According to vdW-DF-cx, La3RuSn in #221 has a volume of the unit cell of 157.6 Å³ and a number of formula units Z of 1.

According to LDA, Hg3STe2 in #156 has a volume of the unit cell of 183.1 Å³ and a number of formula units Z of 1.

According to r²SCAN, NdGaSb2 in #122 has a volume of the unit cell (32 atoms) of 860.2 Å³ and a volume per atom of 26.88 Å³.

At the r²SCAN level, Ni4CuAl5 in #123 shows a volume of the unit cell of 119.4 Å³ and a number of atoms in the cell of 10.

At the r²SCAN level, ErPt2 in Fd-3m shows a volume of the unit cell (24 atoms) of 439.0 Å³.

According to GFN1-xTB (tight binding), ordered Sn0.5Ge0.5 in #216 has a volume of the unit cell (8 atoms) of 226.2 Å³ and a volume per atom of 28.27 Å³.

According to r2SCAN+rVV10, PbLu6Bi9Te24 in #8 has a volume of the unit cell of 2737 Å³ and a number of atoms in the cell of 80.

According to r2SCAN+U+rVV10, Mn(OH)3 in #19 has a volume of the unit cell of 211.4 Å³, a number of formula units Z of 4 and a volume per atom of 7.550 Å³.

At the MACE-MPA-0+D3(BJ) (machine-learned potential) level, Ti6InGaSe in #216 shows a volume of the unit cell (36 atoms) of 633.4 Å³.

At the r2SCAN+rVV10 level, KNaAlF5 in #123 shows a volume of the unit cell of 228.6 Å³ and a number of formula units Z of 2.

According to r2SCANh, bixbyite Gd2O3 has a volume of the unit cell (80 atoms) of 1258 Å³.

According to LDA, Au2SiSe3 in #36 (remark: doubtful: it relaxed to a cell whose proportions differ from the given one's by over 8%) has a volume of the unit cell of 559.6 Å³ and a number of formula units Z of 4.

At the r²SCAN level, Zr4PS5 in #22 shows a volume of the unit cell (80 atoms) of 1665 Å³ and a volume per atom of 20.81 Å³.

At the rVV10 level, YClI2 in #12 shows a volume of the unit cell (Z = 4) of 632.7 Å³.

According to SG4, Cr3C2 in #167 has a volume of the unit cell (hexagonal axes, Z = 6) of 274.4 Å³.

At the r2SCAN+rVV10 level, Ni2TeS2 in #31 shows a volume of the unit cell of 196.0 Å³, a number of formula units Z of 2 and a volume per atom of 19.60 Å³.

At the GFN1-xTB (tight binding) level, SiSn in #221 shows a volume of the unit cell of 34.39 Å³ and a number of formula units Z of 1.

According to HSEsol, Sr2Pt3LiSb4 in #115 has a volume of the unit cell (Z = 1) of 227.7 Å³.

According to PBE, Y2CrTe4 in #10 has a volume of the unit cell of 216.4 Å³ and a number of atoms in the cell of 7.

At the SevenNet-l3i5 (machine-learned potential) level, LiScHfZrO6 in #82 shows a volume of the unit cell (Z = 2) of 253.0 Å³ and a volume per atom of 12.65 Å³.

At the Stillinger-Weber (force field) level, HgZn2S2Se in #156 shows a volume of the unit cell of 135.9 Å³ and a number of formula units Z of 1.

At the HSE06 level, CaOF in #12 shows a volume of the unit cell (12 atoms) of 158.3 Å³ and a volume per atom of 13.19 Å³.

According to r2SCAN+rVV10, (AsF3)(BF3) in P21/c has a volume of the unit cell (Z = 4) of 439.7 Å³.

At the r2SCAN+rVV10 level, PrRh6B2C in #139 shows a volume of the unit cell of 263.0 Å³ and a number of atoms in the cell of 20.